DFT results

According to GGA-PBEsol, Ba5Ga in P4/mmm has a unit cell volume of 291.4 Å³ and a number of atoms in the cell of 6.
According to r²SCAN, Ag2Sb2SeS5 in Cm has a unit cell volume of 453.2 Å³ and a number of atoms in the cell of 20.